First-principles data

DyPtPb [F-43m] was studied in MS-B86bl (remark: not the ground state), where its magnetic moment equals 4.99 μB per formula unit.

ZrVTe8 [P422] was studied in PBEsol (remark: another spin order may be lower), where its magnetic moment equals 0.66 μB per formula unit.

Cu5W [R32] was studied in LDA, where its magnetic moment equals 0.00 μB per formula unit.

PtFe [Pm-3m] was studied in r2SCAN (remark: not the ground state), where its magnetic moment equals 3.59 μB per formula unit.

Within r²SCAN+rVV10, AlGaMgSe4 [I-4] is found to have a magnetic moment of 0.00 μB per formula unit.

Within PBE, Fe3GaO6 [R3] is found to have a magnetic moment of 5.0 μB per formula unit.

Ti2Cr2C3 [R3m] was studied in r2SCAN (remark: another spin order may be lower), where its magnetic moment equals 2.44 μB per formula unit.

Within r2SCAN, SnGaCuS4 [I-4] is found to have a magnetic moment of 0.00 μB per formula unit.

Within r²SCAN+rVV10, Mo4SbTe7 [C2/m] is found to have a magnetic moment of 0.00 μB per formula unit.

Within PBE0, BaSr2O3 [P-3m1] is found to have a magnetic moment of 0.00 μB per formula unit.

NiFeP [P-62m] was studied in LDA+SOC (remark: other calculations of this phase find no net moment), where its magnetic moment equals 1.19 μB per formula unit.

Within r²SCAN+rVV10, TiAsTe [Immm] is found to have a magnetic moment of 0.00 μB per formula unit.